Q: What does r2SCAN give for a dilute Ag solute in FeB-type TiSi [Pnma] (remark: it replaces Si)?
A: The E_sol at the solubility limit is 2.00 eV and the ΔV is 8.2 Å³ per solute atom.

Task: estimate the r2SCAN result for a dilute Bi solute in lanthanum aluminum germanide [I41md] (remark: it replaces Ge).
Answer: E_sol at the solubility limit 1.49 eV and ΔV 15.8 Å³ per solute atom

Task: estimate the r2SCAN result for a dilute Ge solute in CaGa4 [C2/m] (remark: it replaces Ga).
Answer: E_sol at the solubility limit 0.48 eV and ΔV 3.0 Å³ per solute atom

Q: What does r2SCAN+rVV10 give for a dilute Si solute in Td-tungsten telluride (remark: it replaces Te)?
A: The E_sol at the solubility limit is 1.28 eV and the ΔV is -0.2 Å³ per solute atom.

Q: What does r2SCAN give for a dilute Sb solute in Cu2MnAl Heusler alloy [Fm-3m] (remark: it replaces Al)?
A: The E_sol at the solubility limit is 1.08 eV and the ΔV is 9.6 Å³ per solute atom.

Q: What does r2SCAN give for a dilute Nb solute in C54 titanium digermanide [Fddd] (remark: it replaces Ti)?
A: The E_sol at the solubility limit is -0.11 eV and the ΔV is 1.0 Å³ per solute atom.

Task: estimate the r2SCAN result for a dilute Mn solute in AgCu3 [P4/mmm] (remark: it replaces Ag).
Answer: E_sol at the solubility limit 0.00 eV, ΔV -2.1 Å³ per solute atom and impurity magnetic moment 4.1 μ_B

Q: What does r2SCAN give for a dilute Cu solute in cubic titanium monocarbide (remark: it replaces C)?
A: The E_sol at the solubility limit is 2.46 eV, the ΔV is 9.7 Å³ per solute atom and the strongest solute–vacancy binding energy among neighboring sites is -0.09 eV.

Task: estimate the r2SCAN result for a dilute Ge solute in orthorhombic dinickel silicide (remark: it replaces Si).
Answer: E_sol at the solubility limit 0.12 eV and ΔV 2.6 Å³ per solute atom

Task: estimate the r2SCAN result for a dilute Sn solute in Co4Pt5 [I4/mmm] (remark: it replaces Pt).
Answer: E_sol at the solubility limit 0.61 eV and ΔV 5.2 Å³ per solute atom

Task: estimate the r2SCAN result for a dilute Ba solute in Mn2CoGe [Imm2] (remark: it replaces Mn).
Answer: E_sol at the solubility limit 6.11 eV and ΔV 28.9 Å³ per solute atom

Task: estimate the r2SCAN result for a dilute Ga solute in hexagonal Pd2Ge [P-62m] (remark: it replaces Ge).
Answer: E_sol at the solubility limit 0.04 eV and ΔV -0.3 Å³ per solute atom